First-principles data

Cd2HgS2Se in P3m1 by Stillinger-Weber (force field) → conventional cell volume (6 atoms) 155.2 Å³, volume per atom 25.86 Å³
K-Rb-Mg-Bi compound KRb3Mg4Bi4 in I4mm, no. 107 by PET-MAD-S 1.6 (machine-learned potential) → conventional cell volume 844.5 Å³, number of formula units Z 2
MoMn in Pm-3m by MACE-MPA-0 (machine-learned potential) → unit-cell volume 26.47 Å³, number of atoms in the cell 2
palladium nickel tin germanide (Pd4Ni4SnGe3) in Fmm2, no. 42 by MACE-MPA-0 (machine-learned potential) → cell volume 699.7 Å³, number of formula units Z 4
Na8GeSi6O18 in R-3m, no. 166 by r²SCAN → conventional cell volume (hexagonal axes) 1134 Å³, number of atoms in the cell 99
Nb-V compound Nb5V2 in I4/mmm, no. 139 by r²SCAN → unit cell volume (Z = 2) 233.8 Å³, volume per atom 16.70 Å³
SiO2 in I41/amd by MACE-MPA-0 (machine-learned potential) → unit cell volume (Z = 4) 107.2 Å³
isoferroplatinum (FePt3) by BEEF-vdW → unit-cell volume 60.84 Å³, number of formula units Z 1, volume per atom 15.21 Å³
Ru-Ni-Sn compound RuNiSn4 in R-3m, no. 166 by r2SCAN+rVV10 → cell volume (hexagonal axes, Z = 3) 366.2 Å³
NiP3 in Im-3 by PBE → cell volume 487.0 Å³, number of atoms in the cell 32
Sr3Ca6Sn2GeS12 in P3m1, no. 156 by r2SCAN+rVV10 → conventional cell volume 584.2 Å³, number of formula units Z 1
PtSbTe in Pmn21 by BLYP → unit cell volume (6 atoms) 164.8 Å³
Ti4SiN2 in Cmcm by PBEsol → unit cell volume (28 atoms) 331.9 Å³
Tl-Hg compound TlHg3 in Pm-3m, no. 221 by PET-OMat-S (machine-learned potential) → cell volume V 117.6 Å³, number of atoms in the cell 4
scandium tungsten oxide (ScWO4) in Cmmm, no. 65 by r2SCAN+U → volume of the unit cell 140.4 Å³, number of formula units Z 2
hafnium titanium tin boride (Hf3Ti2SnB8) in P-6m2, no. 187 by r²SCAN → conventional cell volume (14 atoms) 153.2 Å³
barium silver oxide (Ba2Ag2O5) in Pna21, no. 33 by r2SCAN+U+rVV10 → volume of the conventional unit cell (36 atoms) 633.6 Å³
scandium bismuth telluride (Sc2BiTe) in R-3m, no. 166 by LDA → conventional cell volume (hexagonal axes, 12 atoms) 295.3 Å³
Ti-Ru-Ni compound Ti4Ru5Ni in P4/mmm, no. 123 by PET-OMat-S (machine-learned potential) → unit cell volume 142.1 Å³, number of atoms in the cell 10
La-Co-Sn compound LaCoSn in P4/nmm, no. 129 by PBE → volume of the conventional unit cell 145.4 Å³, number of formula units Z 2
SnGe2S3 in P4/mmm, no. 123 by MACE-MPA-0 (machine-learned potential) → volume of the conventional unit cell 262.9 Å³, number of formula units Z 2
ErTaIr6 in P4/mmm by r²SCAN → unit-cell volume (Z = 1) 123.4 Å³
MnCd2Bi3S6 in C2/m by PBEsol (remark: not the ground state) → unit cell volume 566.2 Å³, number of formula units Z 2
monoclinic Berthollet's salt by PBEsol → unit cell volume (10 atoms) 174.2 Å³, volume per atom 17.42 Å³